DFT results

Ge7Se6Te [C2/m]; PBEsol; cell volume: 619.0 Å³; number of atoms in the cell: 28
wurtzite GaSb [P6_3mc]; PBE; volume of the conventional unit cell: 119.7 Å³; number of atoms in the cell: 4; volume per atom: 29.92 Å³
YPdAlSi2 [I-4m2]; BEEF-vdW; cell volume: 171.9 Å³; number of atoms in the cell: 10; volume per atom: 17.19 Å³
Sr4Sb6O19 [I4_1/amd]; r2SCAN; unit cell volume: 1696 Å³; number of atoms in the cell: 116
BaMn3O4 (barium manganese oxide) [Ama2]; r²SCAN+U; unit cell volume: 495.0 Å³; number of atoms in the cell: 32; volume per atom: 15.47 Å³
Na2BaCuAlSi3 [Pmn2_1]; r²SCANh; volume of the conventional unit cell: 385.8 Å³; number of atoms in the cell: 16
C18H10Br2N2O4 [P2_1/c]; r²SCAN+rVV10; volume of the unit cell: 782.2 Å³; number of formula units Z: 2
Mn-Au compound MnAu3 [Pmmn]; r2SCAN; conventional cell volume (Z = 2): 135.7 Å³; volume per atom: 16.96 Å³
Cu4TiGeS6 [Cm]; PET-MAD-S 1.6 (machine-learned potential); conventional cell volume: 441.5 Å³; number of formula units Z: 2
Sn5Se4 (tin selenide) [P2_1/c]; r²SCAN+rVV10; cell volume: 518.9 Å³; number of formula units Z: 2
CuCd2InS4 (copper cadmium indium sulfide) [I-42m]; PBEsol; unit cell volume (Z = 2): 362.3 Å³
Ga2AsBi [I-42d]; PBEsol; conventional cell volume (16 atoms): 428.4 Å³; volume per atom: 26.77 Å³
GaAl4Sb3As2 [R3m]; LDA; unit-cell volume (hexagonal axes): 785.3 Å³; number of formula units Z: 3
rhombohedral LaAlO3; r2SCAN; unit-cell volume (hexagonal axes, 30 atoms): 327.3 Å³
CdGaGeH [P3m1]; PBE; unit cell volume: 74.78 Å³; number of atoms in the cell: 4
TiZr2NbSi8 [Pmm2]; r2SCAN; volume of the unit cell: 187.4 Å³; number of atoms in the cell: 12